Calculated properties

orthorhombic MnPd7 (Cmmm, no. 65) | r2SCAN | worst-axis resistivity scaling figure of merit ρ0 × λ: 12.2 ×10⁻¹⁶ Ω m² | current spin polarisation P: 44 %
AgTiS2 (R-3m) | r2SCAN | worst-axis resistivity scaling figure of merit ρ0 × λ: 20.5 ×10⁻¹⁶ Ω m²
monoclinic Ni4IrCu (C2/m, no. 12) | r2SCAN | worst-axis resistivity scaling figure of merit ρ0 × λ: 10.6 ×10⁻¹⁶ Ω m² | current spin polarisation P: 40 %
La11Co4Ga9 (Cmmm) | r2SCAN | worst-axis resistivity scaling figure of merit ρ0 × λ: 51.3 ×10⁻¹⁶ Ω m²
monoclinic Ca2NiCu (P2_1/m, no. 11) | r2SCAN | worst-axis resistivity scaling figure of merit ρ0 × λ: 41.9 ×10⁻¹⁶ Ω m²
orthorhombic ScPdAl (Pnma, no. 62) | r2SCAN | worst-axis resistivity scaling figure of merit ρ0 × λ: 27.0 ×10⁻¹⁶ Ω m²
orthorhombic TaRhSi (Pnma, no. 62) | r2SCAN | worst-axis resistivity scaling figure of merit ρ0 × λ: 62.2 ×10⁻¹⁶ Ω m²
Sb11S18 (P1) | r2SCAN+rVV10 | worst-axis resistivity scaling figure of merit ρ0 × λ: 982 ×10⁻¹⁶ Ω m²
MoTe2 (P21/m) | r2SCAN+rVV10 | worst-axis resistivity scaling figure of merit ρ0 × λ: 160 ×10⁻¹⁶ Ω m²
tetragonal LaCeHgO2 (I4mm, no. 107) | r2SCAN | worst-axis resistivity scaling figure of merit ρ0 × λ: 65.4 ×10⁻¹⁶ Ω m² | current spin polarisation P: -33 %
Sc3Ag2Ga4 (C2/m) | r2SCAN | worst-axis resistivity scaling figure of merit ρ0 × λ: 22.3 ×10⁻¹⁶ Ω m²
VSeS (R-3m) | r2SCAN+rVV10 | worst-axis resistivity scaling figure of merit ρ0 × λ: 646 ×10⁻¹⁶ Ω m² | current spin polarisation P: -42 %
tetragonal CaAl4 (I4/mmm, no. 139) | r2SCAN | worst-axis resistivity scaling figure of merit ρ0 × λ: 39.3 ×10⁻¹⁶ Ω m²
tetragonal Sr2MgAg3Bi4 (P-4m2, no. 115) | r2SCAN+rVV10 | worst-axis resistivity scaling figure of merit ρ0 × λ: 454 ×10⁻¹⁶ Ω m²
orthorhombic Y2PdPt (Pmn2_1, no. 31) | r2SCAN | worst-axis resistivity scaling figure of merit ρ0 × λ: 23.9 ×10⁻¹⁶ Ω m²
monoclinic Ba6O3NF2 (C2/m, no. 12) | r2SCAN | worst-axis resistivity scaling figure of merit ρ0 × λ: 42.8 ×10⁻¹⁶ Ω m²
rhombohedral AISe (R3m, no. 160) | r2SCAN+rVV10 | worst-axis resistivity scaling figure of merit ρ0 × λ: 344 ×10⁻¹⁶ Ω m²
rhombohedral Y2Fe17N3 (R-3m) | r2SCAN | worst-axis resistivity scaling figure of merit ρ0 × λ: 31.6 ×10⁻¹⁶ Ω m² | current spin polarisation P: 35 %
La2Ag2GeSi (P3m1) | r2SCAN | worst-axis resistivity scaling figure of merit ρ0 × λ: 285 ×10⁻¹⁶ Ω m²
orthorhombic MoPt (Amm2, no. 38) | r2SCAN | worst-axis resistivity scaling figure of merit ρ0 × λ: 16.0 ×10⁻¹⁶ Ω m²
orthorhombic Sr2RhSi3 (Fmmm, no. 69) | r2SCAN | worst-axis resistivity scaling figure of merit ρ0 × λ: 183 ×10⁻¹⁶ Ω m²
orthorhombic Ba2SrCa (Cmmm, no. 65) | r2SCAN | worst-axis resistivity scaling figure of merit ρ0 × λ: 402 ×10⁻¹⁶ Ω m²
tetragonal Pd4AuIn3 (P4/mmm, no. 123) | r2SCAN | worst-axis resistivity scaling figure of merit ρ0 × λ: 11.6 ×10⁻¹⁶ Ω m²
rhombohedral SrAu2Ga (R-3m, no. 166) | r2SCAN | worst-axis resistivity scaling figure of merit ρ0 × λ: 49.0 ×10⁻¹⁶ Ω m²
tetragonal Ta3Mn4Ga (P4/mmm, no. 123) | r2SCAN | worst-axis resistivity scaling figure of merit ρ0 × λ: 113 ×10⁻¹⁶ Ω m² | current spin polarisation P: -1 %
BaPtCuGa (R3m) | r2SCAN | worst-axis resistivity scaling figure of merit ρ0 × λ: 38.8 ×10⁻¹⁶ Ω m²
monoclinic La3Pt4Au2 (C2/m, no. 12) | r2SCAN | worst-axis resistivity scaling figure of merit ρ0 × λ: 38.7 ×10⁻¹⁶ Ω m²
orthorhombic GdNiC2 (Amm2, no. 38) | r2SCAN | worst-axis resistivity scaling figure of merit ρ0 × λ: 67.4 ×10⁻¹⁶ Ω m²
monoclinic ZrZnIn (C2/m, no. 12) | r2SCAN | worst-axis resistivity scaling figure of merit ρ0 × λ: 22.2 ×10⁻¹⁶ Ω m²
orthorhombic Sc3Cu (Pnma, no. 62) | r2SCAN | worst-axis resistivity scaling figure of merit ρ0 × λ: 97.2 ×10⁻¹⁶ Ω m²
monoclinic Ba2RhIrGa6 (C2/m, no. 12) | r2SCAN | worst-axis resistivity scaling figure of merit ρ0 × λ: 49.5 ×10⁻¹⁶ Ω m²
monoclinic PdZrTe2 (P2_1/c, no. 14) | r2SCAN+rVV10 | worst-axis resistivity scaling figure of merit ρ0 × λ: 312 ×10⁻¹⁶ Ω m²